Crystal; Symmetry; Theory; Mixing energy relative to Ge and Si in the Fd-3m structure [meV/atom]
ordered Si0.625Ge0.375; P-43m; GFN1-xTB (tight binding); -67.09